Computed values

Formula & Symmetry & Method & Remark & Result \\
\hline
CoPtCu & Imm2 & DFT (PBEsol) & - & cell volume 74.68 Å³; number of atoms in the cell 6 \\
bcc W & - & CHGNet 0.3.0 (machine-learned potential) & - & cell volume 32.32 Å³; number of atoms in the cell 2; volume per atom 16.16 Å³ \\
CaPbTi$_2$O$_6$ & P4mm & DFT (r2SCAN) & - & cell volume 123.2 Å³; number of formula units Z 1 \\
Bi$_2$FeCrO$_6$ & R3 & DFT (r2SCAN) & - & cell volume (hexagonal axes) 366.0 Å³; number of formula units Z 3 \\
Ni$_3$IrO$_6$ & R3 & DFT (r2SCAN) & - & cell volume (hexagonal axes) 291.3 Å³; number of atoms in the cell 30 \\
NbWMoSe$_6$ & P3m1 & GFN1-xTB (tight binding) & doubtful: it relaxed to a cell whose proportions differ from the given one's by over 8% & cell volume 167.3 Å³; number of formula units Z 1; volume per atom 18.58 Å³ \\
Ba$_2$Zr$_3$S$_8$ & C2/m & r2SCAN+rVV10 & - & cell volume (Z = 2) 674.2 Å³ \\
Pd$_5$Cd & P2/m & DFT (PBEsol) & doubtful: it relaxed to a cell whose proportions differ from the given one's by over 8% & cell volume (6 atoms) 90.76 Å³; volume per atom 15.13 Å³ \\
ZrSnS$_2$Se$_2$ & P3m1 & DFT (LDA) & - & cell volume 136.3 Å³; number of formula units Z 1 \\
wolframite-type MnMoO$_4$ & - & HSEsol & - & cell volume (Z = 2) 133.1 Å³ \\
EuO & P6$_3$/mmc & r2SCAN+rVV10 & - & cell volume (Z = 2) 64.40 Å³; volume per atom 16.10 Å³ \\
ZnWN$_2$ & P6$_3$/mmc & PET-OMAD-S (machine-learned potential) & - & cell volume 78.36 Å³; number of atoms in the cell 8 \\
Y$_8$IrS$_3$ & P6$_3$mc & r2SCAN+rVV10 & - & cell volume 645.8 Å³; number of atoms in the cell 24 \\
SrFeCmRuO6 & Pc & r2SCAN+U & - & cell volume 240.8 Å³; number of atoms in the cell 20 \\
MgGa2S2Te2 & C2 & DFT (PBEsol) & - & cell volume 370.4 Å³; number of formula units Z 2 \\
Nb$_3$MoS$_8$ & R3m & rVV10 & - & cell volume (hexagonal axes, 36 atoms) 703.6 Å³ \\
RbAlUS4 & P-1 & r2SCAN+rVV10 & - & cell volume (Z = 2) 366.8 Å³ \\
Lu$_2$BiTe & C2/m & DFT (r2SCAN) & - & cell volume (Z = 2) 228.6 Å³ \\
Ag2ClI & I-42d & optPBE-vdW & - & cell volume 512.4 Å³; number of formula units Z 4 \\
zincblende ZnSe & - & PET-MAD-S 1.6 (machine-learned potential) & - & cell volume (Z = 4) 181.8 Å³ \\
Mg$_3$TeSe$_2$ & P6$_3$/mmc & r2SCAN+rVV10 & - & cell volume (Z = 2) 265.8 Å³; volume per atom 22.15 Å³ \\
V$_2$TiReS$_8$ & Pm & r2SCAN+D3(BJ) & - & cell volume (24 atoms) 421.4 Å³; volume per atom 17.56 Å³ \\
Mn$_6$FeCo$_5$ & Immm & MEAM (force field) & - & cell volume (Z = 2) 274.9 Å³ \\
Ni6Al2In7 & R3 & DFT (PBE) & - & cell volume (hexagonal axes) 781.0 Å³; number of atoms in the cell 45 \\